First-principles data

According to r2SCAN meta-GGA, the (702) face of triclinic CuAl2Si2As5 (space group P1) (remark: may be polar) has a surface energy of 0.83 J/m2.
At the r2SCAN meta-GGA level, the (101) face of orthorhombic SrAu2 (space group Imma) (outermost layer 2 Au, subsurface Sr) shows a surface energy of 0.87 J/m2.
At the r²SCAN+U level, the (112) face of monoclinic CuNiCr2O8 (space group C2/m) (outermost layer O, subsurface 2 O) shows a surface energy of 0.50 J/m2.
According to r2SCAN meta-GGA, the (010) face of monoclinic RuBe3 (space group P21/c) has a surface energy of 2.84 J/m2.
At the r²SCAN+rVV10 level, the (121) surface of NaHgAsS4 (space group I-4) shows a surface energy of 0.39 J/m2.
At the DFT (PBEsol) level, the (112) surface of LuCr2Ga4 (space group I4/mmm) shows a surface energy of 1.53 J/m2.
At the r2SCAN meta-GGA level, the (21-30) surface of Cs2NaC6N9 (space group P63/m) (ending in 0.5 N (out of NaN) over C, 2 N (out of CN2), C, half a plane of N, Cs, C (out of CN2), N, NaN0.5 (out of NaN) and N) shows a surface energy of 0.18 J/m2.
At the SevenNet-l3i5 (machine-learned potential) level, the (11-20) face of trigonal BaCaCu2Si2 (space group P-3m1) (6.1 Å thick film) shows a surface energy of 0.92 J/m2.
At the r2SCAN meta-GGA level, the (310) face of B2 TiAl (space group Pm-3m) shows a surface energy of 1.78 J/m2.
According to r2SCAN meta-GGA, the (301) surface of Ni8Pd (space group I4/mmm) has a surface energy of 1.97 J/m2.
At the r2SCAN meta-GGA level, the (101) surface of CuV2O6 (space group P-1) (ending in O over 2 O) shows a surface energy of 0.46 J/m2.
According to BEEF-vdW, the (101) face of tetragonal Fe6Co (space group I4/mmm) (8.3 Å thick film) (remark: doubtful: it includes the strain energy of another functional's geometry) has a surface energy of 2.54 J/m2.
At the r2SCAN meta-GGA level, the (100) face of tetragonal LuIrSi3 (space group I4mm) shows a surface energy of 1.29 J/m2.
According to r2SCAN meta-GGA, the (001) face of tetragonal Sr3Al10Si2 (space group I4/mmm) (same facet, different termination) has a surface energy of 0.88 J/m2.
At the r2SCAN meta-GGA level, the (100) face of orthorhombic Ti3MoC3 (space group Cmcm) shows a surface energy of 2.11 J/m2.
At the r2SCAN meta-GGA level, the (101) face of zircon-type NbBO4 (outermost layer BO, subsurface O) shows a surface energy of 0.91 J/m2.
At the HSE06 hybrid DFT level, the (11-20) surface of AlBAs2 (space group R3m) (3.7 Å film) (remark: doubtful: it includes the strain energy of another functional's geometry) shows a surface energy of 0.49 J/m2.
According to DFT (PBEsol), the (110) face of tetragonal MgIr4 (space group I4/m) (4.3 Å thick film) has a surface energy of 2.95 J/m2.
At the r2SCAN meta-GGA level, the (001) surface of Ga9Ge2BiAs6 (space group C2) shows a surface energy of 0.69 J/m2.
According to r2SCAN meta-GGA, the (001) surface of Ag15Ge2P15N32 (space group P1) (remark: may be polar) has a surface energy of 1.43 J/m2.
At the r2SCAN meta-GGA level, the (310) face of monoclinic Sr2Cu(AsO4)2 (space group C2/m) (outermost layer 3 O, subsurface O) shows a surface energy of 0.55 J/m2.
At the r2SCAN meta-GGA level, the (11-23) face of rhombohedral InGaAsP (space group R3m) shows a surface energy of 0.71 J/m2.
At the r²SCAN+rVV10 level, the (0001) surface of Ba3(AsO4)2 (space group R-3m) shows a surface energy of 0.67 J/m2.
According to r²SCAN+rVV10, the (1-10) face of triclinic Ca2Al3O6F (space group P-1) has a surface energy of 1.01 J/m2.